crystal, space group, method, result, measured
triclinic Au1 F6 Pd1, "P-1, No. 2", r2SCAN, G-modulus 13.1 GPa; elastic modulus (E) 35.1 GPa; Poisson's ratio (μ) 0.33; density 6.34 g cm⁻³; K 31.5 GPa; universal elastic anisotropy (AU) 7.0, -
C14H10N2O4PtS4, P-1, r²SCAN+rVV10, G-modulus 10.3 GPa; elastic modulus (E) 27.0 GPa; Poisson's ratio (μ) 0.31; density 2.51 g cm⁻³; K 16.2 GPa; universal elastic anisotropy (AU) 16, -
C18H24N4O8S2, P-1, r²SCAN+rVV10, G-modulus 6.8 GPa; elastic modulus (E) 17.9 GPa; Poisson's ratio (μ) 0.32; density 1.55 g cm⁻³; K 14.4 GPa; universal elastic anisotropy (AU) 3.7, -
monoclinic Cd1 Cu1 Ga1 S3, "Cm, No. 8", r2SCAN, G-modulus 27.7 GPa; elastic modulus (E) 74.0 GPa; Poisson's ratio (μ) 0.33; density 4.58 g cm⁻³; K 74.2 GPa; universal elastic anisotropy (AU) 1.0, -
beta-NaGaO2, -, r2SCAN, G-modulus 35 GPa; elastic modulus (E) 91 GPa, -
cubic Hg1 Tl1, "Pm-3m, No. 221", r2SCAN, G-modulus 1.2 GPa; elastic modulus (E) 3.5 GPa; Poisson's ratio (μ) 0.48; density 11.9 g cm⁻³; K 31.1 GPa; universal elastic anisotropy (AU) 1.2, -
hexagonal As2 Au1 Cu1 Sr2, "P-6m2, No. 187", r2SCAN, G-modulus 38.7 GPa; elastic modulus (E) 96.5 GPa; Poisson's ratio (μ) 0.25; density 6.84 g cm⁻³; K 59.9 GPa; universal elastic anisotropy (AU) 0.31, -
rhombohedral Ni3 Sc2 Si1, "R-3m, No. 166", r2SCAN, G-modulus 86.5 GPa; elastic modulus (E) 219 GPa; Poisson's ratio (μ) 0.27; density 5.97 g cm⁻³; K 157 GPa; universal elastic anisotropy (AU) 0.24, -
monoclinic Ir1 Sn3 Sr3, "C2/m, No. 12", r2SCAN, G-modulus 24.0 GPa; elastic modulus (E) 61.4 GPa; Poisson's ratio (μ) 0.28; density 6.36 g cm⁻³; K 45.9 GPa; universal elastic anisotropy (AU) 0.40, -
triclinic O13 Si4 V4, "P-1, No. 2", r²SCAN+U, G-modulus 54.6 GPa; elastic modulus (E) 143 GPa; Poisson's ratio (μ) 0.31; density 3.68 g cm⁻³; K 125 GPa; universal elastic anisotropy (AU) 0.61, -
CH3N2ORb, Pbca, r²SCAN+rVV10, G-modulus 12.6 GPa; elastic modulus (E) 32.6 GPa; Poisson's ratio (μ) 0.29; density 2.68 g cm⁻³; K 25.5 GPa; universal elastic anisotropy (AU) 0.32, -
YPS4, P21/c, r²SCAN+rVV10, G-modulus 6 GPa; elastic modulus (E) 17 GPa, -
triclinic Fe2O(SO4)2·8H2O, "P-1, No. 2", r²SCAN+U+rVV10, G-modulus 7 GPa; elastic modulus (E) 17 GPa, -
monoclinic Bi2O3, -, r²SCAN+D4, G-modulus 32 GPa; elastic modulus (E) 83 GPa, "Bi2O3 (β (tetragonal)): Young's modulus = 90 GPa (490 nm film on fused quartz, (021) oriented, nanoindentation)"
YTa2Ru3, P4/mmm, r2SCAN, G-modulus 86.8 GPa; elastic modulus (E) 225 GPa; Poisson's ratio (μ) 0.30; density 12.1 g cm⁻³; K 186 GPa; universal elastic anisotropy (AU) 0.48, -
orthorhombic La1 Rh1 Zn2, "Cmcm, No. 63", r2SCAN, G-modulus 20.2 GPa; elastic modulus (E) 55.6 GPa; Poisson's ratio (μ) 0.38; density 7.89 g cm⁻³; K 71.2 GPa; universal elastic anisotropy (AU) 8.2, -
orthorhombic Ag1 In1 Mg2 Se4, "Pmn21, No. 31", r²SCAN+rVV10, G-modulus 14 GPa; elastic modulus (E) 39 GPa, -
LaYS3, Pnma, r2SCAN, G-modulus 37.2 GPa; elastic modulus (E) 96.7 GPa; Poisson's ratio (μ) 0.30; density 4.58 g cm⁻³; K 79.0 GPa; universal elastic anisotropy (AU) 0.61, -
benitoite-type KMgP3O9, -, r2SCAN, G-modulus 39.7 GPa; elastic modulus (E) 98.6 GPa; Poisson's ratio (μ) 0.24; density 2.67 g cm⁻³; K 63.7 GPa; universal elastic anisotropy (AU) 0.08, -
orthorhombic Fe1 Se3 U1, "Cmcm, No. 63", r2SCAN, G-modulus 37.8 GPa; elastic modulus (E) 97.2 GPa; Poisson's ratio (μ) 0.29; density 8.02 g cm⁻³; K 72.4 GPa; universal elastic anisotropy (AU) 0.43, -
orthorhombic La1 Ru6 Sc5, "Immm, No. 71", r2SCAN, G-modulus 60.1 GPa; elastic modulus (E) 158 GPa; Poisson's ratio (μ) 0.31; density 7.88 g cm⁻³; K 140 GPa; universal elastic anisotropy (AU) 0.61, -
monoclinic Ca2 Cu2 S5 Zr1, "C2/m, No. 12", r2SCAN, G-modulus 32.2 GPa; elastic modulus (E) 82.5 GPa; Poisson's ratio (μ) 0.28; density 3.93 g cm⁻³; K 60.3 GPa; universal elastic anisotropy (AU) 1.1, -
Ti4Cr2AlSn, I-42d, r2SCAN, G-modulus 61 GPa; elastic modulus (E) 153 GPa, -
epsilon-NiIn, "P6/mmm, No. 191", r2SCAN, G-modulus 59 GPa; elastic modulus (E) 152 GPa, -
NaBaBO3, C2/m, r2SCAN, G-modulus 30 GPa; elastic modulus (E) 78 GPa, -
orthorhombic Ba1 Cu1 Mg2, "Cmcm, No. 63", r2SCAN, G-modulus 16.1 GPa; elastic modulus (E) 40.4 GPa; Poisson's ratio (μ) 0.25; density 3.76 g cm⁻³; K 25.4 GPa; universal elastic anisotropy (AU) 1.2, -
MnIrO4, I41md, r2SCAN, G-modulus 112 GPa; elastic modulus (E) 295 GPa, -
cubic La3 O1 Pb1, "Pm-3m, No. 221", r2SCAN, G-modulus 35 GPa; elastic modulus (E) 91 GPa, -
tetragonal Ba1 Pd1 Si1 Sn2, "I4mm, No. 107", r2SCAN, G-modulus 36.3 GPa; elastic modulus (E) 92.7 GPa; Poisson's ratio (μ) 0.28; density 6.89 g cm⁻³; K 68.9 GPa; universal elastic anisotropy (AU) 0.11, -
monoclinic Co2 In1 La8, "C2/m, No. 12", r2SCAN, G-modulus 12.3 GPa; elastic modulus (E) 32.8 GPa; Poisson's ratio (μ) 0.33; density 6.76 g cm⁻³; K 30.9 GPa; universal elastic anisotropy (AU) 4.4, -
triclinic C3H8Cl5N2NaO2Os, "P-1, No. 2", r²SCAN+rVV10, G-modulus 7.0 GPa; elastic modulus (E) 18.4 GPa; Poisson's ratio (μ) 0.32; density 2.84 g cm⁻³; K 16.2 GPa; universal elastic anisotropy (AU) 1.2, -
orthorhombic Ge3 Pd1 Sc4, "Pmm2, No. 25", r2SCAN, G-modulus 47.3 GPa; elastic modulus (E) 122 GPa; Poisson's ratio (μ) 0.29; density 5.45 g cm⁻³; K 98.8 GPa; universal elastic anisotropy (AU) 1.0, -